{"compound": "tetragonal Sc5Mg2Pd2Ga", "space_group": "No. 127", "method": "r2SCAN meta-GGA", "formation energy relative to the convex hull [meV per atom]": 43, "atomization energy per atom [eV atom⁻¹]": 3.97, "total density of states (TDOS) at EF [per eV per atom]": 0.79, "bare electronic specific heat coefficient γ [mJ/(mol K²)]": 18.7, "volumetric mass density [g/cc]": 4.33}
{"compound": "monoclinic Sc2NbC2", "space_group": "No. 15", "method": "r2SCAN meta-GGA", "formation energy relative to the convex hull [meV per atom]": 28, "atomization energy per atom [eV atom⁻¹]": 6.63, "total density of states (TDOS) at EF [per eV per atom]": 0.35, "bare electronic specific heat coefficient γ [mJ/(mol K²)]": 4.15, "volumetric mass density [g/cc]": 4.68}
{"compound": "beta-ZnP2", "method": "r2SCAN meta-GGA", "Cv (T = 50 K) [J/(mol K)]": 12.6, "Cv (T = 100 K) [J/(mol K)]": 31.2, "Cv (T = 200 K) [J/(mol K)]": 54.3, "Cv (T = 298 K) [J/(mol K)]": 63.9, "Cv (T = 600 K) [J/(mol K)]": 71.7, "Cv (T = 1000 K) [J/(mol K)]": 73.8, "expt.": "ZnP2 (phase not stated): heat capacity = 73.2 J/(mol K) (298 K)"}
{"compound": "tetragonal BaAuAl", "space_group": "No. 129", "method": "r2SCAN meta-GGA", "formation energy relative to the convex hull [meV per atom]": 84, "atomization energy per atom [eV atom⁻¹]": 3.63, "total density of states (TDOS) at EF [per eV per atom]": 0.56, "bare electronic specific heat coefficient γ [mJ/(mol K²)]": 3.96, "volumetric mass density [g/cc]": 7.13, "ΔHf (incl. SOC) [eV atom⁻¹]": -0.644}
{"compound": "orthorhombic FePt14Ga", "space_group": "No. 38", "method": "r2SCAN meta-GGA", "formation energy relative to the convex hull [meV per atom]": 70, "atomization energy per atom [eV atom⁻¹]": 5.58, "total density of states (TDOS) at EF [per eV per atom]": 0.89, "bare electronic specific heat coefficient γ [mJ/(mol K²)]": 33.4, "volumetric mass density [g/cc]": 19.52, "ΔHf (incl. SOC) [eV atom⁻¹]": -0.128}
{"compound": "La2Pd9Ga", "space_group": "Cmmm", "method": "r2SCAN meta-GGA", "formation energy relative to the convex hull [meV per atom]": 6, "atomization energy per atom [eV atom⁻¹]": 4.69, "total density of states (TDOS) at EF [per eV per atom]": 0.42, "bare electronic specific heat coefficient γ [mJ/(mol K²)]": 12.0, "volumetric mass density [g/cc]": 9.85}
{"compound": "Rh2VSn", "space_group": "I4/mmm", "method": "r2SCAN meta-GGA", "vibrational entropy at 50 K [J/(mol K)]": 11.6, "vibrational entropy at 100 K [J/(mol K)]": 43.6, "vibrational entropy at 200 K [J/(mol K)]": 98.0, "vibrational entropy at 298 K [J/(mol K)]": 134.4, "vibrational entropy at 600 K [J/(mol K)]": 202.4, "vibrational entropy at 1000 K [J/(mol K)]": 252.8}
{"compound": "hexagonal PrCuIn", "space_group": "No. 189", "method": "r2SCAN meta-GGA", "Cv (T = 50 K) [J/(mol K)]": 37.2, "Cv (T = 100 K) [J/(mol K)]": 61.2, "Cv (T = 200 K) [J/(mol K)]": 71.1, "Cv (T = 298 K) [J/(mol K)]": 73.2, "Cv (T = 600 K) [J/(mol K)]": 74.4, "Cv (T = 1000 K) [J/(mol K)]": 74.7}